Computed values

formula  space group  case  functional  remark  ΔHf (EF = E_VBM + Eg/2) [eV]
Ge4Te3Se  No. 160  Ge-site vacancy, Wyckoff site 9b, x = 0.16, y = 0.84, z = 0.33, growth conditions minimizing the defect formation energy  r2SCAN+rVV10 with HSE06 band edges  Its formation energy is below zero at every Fermi level, so either the crystal takes up this defect in bulk, or a competing phase that would limit it isn't listed  -1.00
NbAu3Te4  No. 215  substitutional N impurity at the Te site, growth conditions giving the lowest defect formation energy  r2SCAN+rVV10 with HSE06 band edges  -  2.98
In2Zn3Se6  No. 146  Se-site vacancy, 3a (0, 0, 0.3), allowed μi giving the lowest defect ΔHf  r2SCAN+rVV10 with HSE06 band edges  further charges may be stable  2.21
ZrO2  No. 137  substitutional Rh impurity at the Zr site, growth conditions giving the lowest defect formation energy  r2SCAN with HSE06 band edges  further charges may be stable  1.82
Ba3ZnNb2O9  P-3m1  Ba vacancy, site 2d at 1/3 2/3 0.34, in the growth that favours it most  r2SCAN with HSE06 band edges  further charges may be stable  0.97
InScY2S6  No. 146  substitutional Zr impurity at the Y site, 3a (0, 0, 0), allowed μi giving the lowest defect ΔHf  r2SCAN with HSE06 band edges  further charges may be stable  -0.25
brannerite-type ZnV2O6  C2/m  N on O's site, site 4i at 0.31 0 0.43, in the growth that favours it most  r2SCAN with HSE06 band edges  further charges may be stable  4.07
ZnCdGe2P4  No. 82  substitutional Li impurity at the Cd site, growth conditions giving the lowest defect formation energy  r2SCAN with HSE06 band edges  -  0.28
Be2SnGeP4  I-4  O on P's site, in the growth that favours it most  r2SCAN with HSE06 band edges  -  3.36
Ag2HgSnTe2S2  C2  interstitial H, in the growth that favours it most  r2SCAN+rVV10 with HSE06 band edges  -  0.92
Ge3Si13  P1  P on Ge's site, site 1a at 0 0 0, in the growth that favours it most  r2SCAN with HSE06 band edges  further charges may be stable  0.31
rock-salt MgO  -  interstitial Co, growth conditions giving the lowest defect formation energy  r2SCAN with HSE06 band edges  further charges may be stable  7.91
SnMgAg2S4  No. 82  Mg on the Sn site, growth conditions giving the lowest defect formation energy  r2SCAN with HSE06 band edges  further charges may be stable  1.64
PdSeO3  No. 11  interstitial Cu, chemical potentials set by the host's decomposition products  r2SCAN+rVV10 with HSE06 band edges  further charges may be stable  1.89
ZrHfO4  No. 4  substitutional Al impurity at the Zr site, growth conditions giving the lowest defect formation energy  r2SCAN with HSE06 band edges  further charges may be stable  0.93
rock-salt SrTe  -  substitutional Na impurity at the Sr site, growth conditions giving the lowest defect formation energy  r2SCAN+rVV10 with HSE06 band edges  further charges may be stable  -0.07